First-principles data

Q: What does r2SCAN give for ZnAl2GeN4 (space group Pmn2_1, no. 31) (temperature: 300)?
A: The phonon thermal conductivity along the c axis at room temperature from r2SCAN Boltzmann transport calculations is 75.26 W/m·K.

Task: estimate the r2SCAN result for lithium lanthanum antimonide (Li6LaSb3) (space group R-3m, no. 166) (temperature: 300).
Answer: phonon thermal conductivity along the c axis at room temperature from r2SCAN Boltzmann transport calculations 1.56 W/m·K